HgI4Sr2 (R-3m)
functional: r2SCAN+rVV10 shifted to the HSE06 gap
onset of direct absorption at 1 per μm: 4.25 eV
calculated onset above band gap: 0.18 eV
onset of direct absorption at 10 per μm: 4.61 eV
direct absorption at 589 nm: 0.00 per μm
efficiency of an ideal solar cell 0.5 μm thick by direct absorption: 0.0 %

Ta5Mo4Rh (P4/mmm)
functional: r²SCAN
nearest neighbours (Ta–Mo): 2.74 Å
nearest neighbours (Ta–Rh): 2.78 Å

Ba2H3N3Sr4 (C2/m), +0.5% (010) biaxial strain
functional: r2SCAN+rVV10
volume: 20 Å³/atom

O24P6Sn5 (R-3), 119Sn Mössbauer effect
functional: r²SCAN
mean isomer shift against CaSnO3 or SnO2: 0.69 mm/s

Ag2CdGeSe3Te (Cm), uniaxially strained by +0.5% along [100]
functional: MACE-MPA-0+D3(BJ) (machine-learned potential)
volume: 27 Å³/atom

AlLa3Ru (P-1)
functional: r²SCAN
colour CIELAB (L*): 79
colour CIELAB (a*): 0.00
colour CIELAB (b*): 1
colour CIELAB (C*): 1

Ta3Nb3Rh2 (R32)
functional: r²SCAN
mean Bader basin volume (Ta): 16.1 Å³
mean Bader basin volume (Nb): 15.2 Å³
mean Bader basin volume (Rh): 21.0 Å³

CaCd2Rb2Te4 (C2/m), same cell size and shape as Cs2CaCd2Te4
functional: GW (G₀W₀@r2SCAN)
calculated band gap: 2.6 eV

Fe2I8KLi (C2/m)
functional: r2SCAN+U+rVV10
energy above hull: 81 meV/atom
density: 4.05 g/cm³
formation energy with spin-orbit coupling: -0.640 eV/atom

CoIr2S4(110) (Fd-3m)
functional: r2SCAN+rVV10
remark: may be polar
surface energy: 1.6 J/m2

Cs2KPuBr6 (Fm-3m)
functional: r2SCAN+rVV10 shifted to the HSE06 gap
refractive index at long wavelengths: 1.63
electronic permittivity: 2.65
refractive index at 589 nm: 1.65
Abbe number: 46
onset of direct absorption at 1 per μm: 3.89 eV
calculated onset above band gap: 0.35 eV

Mg3O4Zn (Pmmm)
functional: r²SCAN
mean longitudinal polar phonon: 80 meV

Mg2Rh9Zn (P4/mmm)
functional: r²SCAN
electrons per atom (filled shells, Rh 4d): 8.4
band centre from the Fermi level (filled shells, Rh 4d): -2.48 eV
electrons per atom (filled shells, Zn 3d): 10
band centre from the Fermi level (filled shells, Zn 3d): -7.11 eV

AuInS2 (P42/m)
functional: DD-RSH-CAM
calculated smallest direct gap: 4.804 eV

AgBiF2Se (Cmcm)
functional: r²SCAN
nearest neighbours (Bi–F): 2.35 Å
nearest neighbours (Ag–Se): 2.45 Å

In4P2Te3(150) (Imm2)
functional: r2SCAN+rVV10
surface energy: 0.6 J/m2

AlCu2GaS2Se2(11-1) (C2), outermost layer S, subsurface Al, from the bulk band edges
functional: HSE
surface ionization energy: 6.3 eV

NiPd2Sn8 (P-1)
functional: r²SCAN
states at Fermi level with spin-orbit coupling: 0.48 per eV per atom

CoO4U (Imma)
functional: r2SCAN+U
elastic constant (C11): 281 GPa
elastic constant (C12): 39.7 GPa
elastic constant (C13): 11.5 GPa
elastic constant (C22): 272 GPa
elastic constant (C23): 75.2 GPa
elastic constant (C33): 229 GPa

La2Si2O7(001) [P21/c]/CsPbBr3(010) [Pnma] heterojunction
functional: r2SCAN+rVV10 with HSE06 band edges
valence offset (film less substrate): -2.10 eV
conduction offset (film less substrate): 3.18 eV

PSr (P-62m)
functional: HSE06 with spin–orbit coupling
undoped conductivity over relaxation time (600 K): 9.3e-05 ×10¹⁸ per Ω m s
undoped conductivity over relaxation time (900 K): 0.0067 ×10¹⁸ per Ω m s

AgAuBiSe3 (P21/m)
functional: r2SCAN+rVV10
field gradient's asymmetry (Ag): 0.27
field gradient Vzz (Bi): -11.2 ×10²¹ V/m²
quadrupole coupling size (Bi): 114 MHz
highest NQR line (Bi): 19.0 MHz

MgTiO3(10-14) [R-3] with a NbP(103) [I41md] overlayer
functional: r2SCAN+rVV10 with HSE06 band edges
remark: this method failed a lab check: a barrier's change between two metals on one substrate
electron barrier: 1.02 eV
hole barrier: 4.24 eV

Co5IrTe12 (C2/m)
functional: HSE
calculated band gap with spin-orbit coupling: 0.00 eV

O4PdSb (P2/c)
functional: r²SCAN
hole mass (along b): 1.0 m_e
hole mass (at 6° from c): 2.9 m_e
hole mass (at 6° from the normal to the bc plane): 11 m_e

Mg2Pb3S3Se2(11-20) (R-3m), 6.0 Å slab
functional: EV93
surface electron affinity: 3.6 eV

CaMgP2Pt2 (Pmc21)
functional: r²SCAN
width of hyperbolic range: 0.28 eV
mean interband ε2 from 800 to 2500 nm: 5.5

In4N2PSb (Pm)
functional: HISS
remark: without LO-TO splitting
highest zone-center phonon: 536 cm-1

CrFeGeMn (F-43m)
functional: r²SCAN
states at the Fermi level: 0.62 per eV per atom

chalcopyrite AgInSe2
functional: GGA-PBEsol
highest zone-centre vibration of the computed cell: 203.2 cm⁻¹

K2NiF4-type Ca2GeO4 (I4/mmm)
functional: HSE
lattice constant a: 3.734 Å
lattice constant c: 11.72 Å
density: 4.407 g/cm³
mean distance to the nearest neighbour: 1.986 Å
mean distance from Ge to its 6 nearest neighbours: 1.873 Å
expt.: a = 3.7, c = 11.88 Å (K2NiF4 type, 298 K, X-ray powder diffraction), density 4.42 g/cm³ (K2NiF4 type, 298 K, X-ray density, X-ray powder diffraction)

HfMgSc4 (P4/mmm)
functional: r²SCAN
resistivity times mean free path along worst axis: 157 ×10⁻¹⁶ Ω m²